optB88-vdW gives ordered Sn0.0625Ge0.0625Si0.875 (space group P-42m, No. 111) (remark: doubtful: it includes the strain energy of another functional's geometry) an energy of formation of 0.05 eV per atom. PBE gives vanadium borate (space group C2/c, No. 15) an energy of formation of -2.24 eV per atom. r2SCAN+rVV10 gives infinite-layer SrCuO2 (space group P4/mmm) an energy of formation of -1.99 eV per atom. PET-OMAD-S (machine-learned potential) gives InAu2Ti (space group Fm-3m, No. 225) an energy of formation of -0.33 eV per atom. PBE predicts that Hf2Cd (space group I4/mmm) (remark: doubtful: it includes the strain energy of another functional's geometry) has an energy of formation of -0.06 eV per atom. r2SCAN gives CsRh2Si2 (space group I4/mmm) an energy of formation of -0.57 eV per atom. vdW-DF-cx predicts that SnZrO3 (space group R-3, No. 148) has an energy of formation of -2.56 eV per atom. r2SCAN+rVV10 predicts that In2CuTe3Br (space group P1, No. 1) has an energy of formation of -0.41 eV per atom. PBEsol gives W2AlN (space group P63/mmc) an energy of formation of -0.10 eV per atom. r2SCAN predicts that lithium fluoride (space group P63/mmc, No. 194) has an energy of formation of -3.13 eV per atom. Experiment gives LiF (rock-salt, Fm-3m) a formation enthalpy of -611.9 kJ/mol (298 K). HSEsol predicts that CuLaSe2 (space group P21/c, No. 14) has an energy of formation of -1.58 eV per atom. r2SCAN+rVV10 gives Fe2CuTlO4 (space group Fmm2, No. 42) an energy of formation of -1.11 eV per atom.